When AgInI4 in I-4 is calculated with r2SCAN+rVV10, the band centre from the valence band top (filled shells, I 5p) is -1.74 eV. We ran r²SCAN on Hf2TiCu in P4/mmm and found that its resistivity times mean free path along worst axis is 23.4 ×10⁻¹⁶ Ω m². We ran r2SCAN+DMFT at 600 K with a fixed double counting, paramagnetic on Mn6AlGe in C2/m (double counting: fixed, bands: r2scan, kelvin: 600) and found that its paramagnet's gap by DMFT is 0.0 eV, its paramagnet's largest lasting local moment along one axis by DMFT is 2.80 μB and its largest instantaneous local moment along one axis by DMFT is 3.18 μB. We ran r2SCAN+rVV10 on simple cubic Bi in Pm-3m and found that its net moment is 0.0 μB per atom. When a Li dopant on a Cd site in ordered Mg0.5Cd0.5Se in P3m1 (optimal growth conditions for forming the defect) is calculated with r2SCAN+rVV10 with HSE06 band edges, the formation energy with Fermi level at valence band top (charge +1) is 1.06 eV, the formation energy with Fermi level at valence band top (charge 0) is 1.07 eV and the formation energy with Fermi level at valence band top (charge -1) is 1.49 eV. We ran DD-RSH-CAM on LiTiRhGe in F-43m (with the lattice vectors of LiHfRhGe) and found that its calculated band gap is 1.5 eV. When a neutral missing Y atom in MgYPd2 in P4/mmm (32-atom simulation cell) is calculated with r²SCAN, the density of states within about 0.4 eV of the Fermi level is 0.412 states/eV per atom. We ran LDA on Ti4MoCu3 in P4/mmm (-2.4% [100] uniaxial strain) and found that its net moment is 0.2 μB per atom. We ran r²SCAN on the (001) face of K2SbOF5 in P21/m and found that its surface energy is 0.2 J/m². We ran r²SCAN on NbNiRu in Amm2 and found that its net moment is 0.1 μB per atom. When Tl3GdS3 in P21/m is calculated with r2SCAN+rVV10, the net moment is 0.0 μB per atom. When F-43m GaSb(100) covered by I-42d CdSnAs2(100), coincidence cell 2 is calculated with r2SCAN+rVV10 (remark: not checked against measurements), the valence offset (film less substrate) is -0.49 eV and the conduction offset (film less substrate) is -0.78 eV.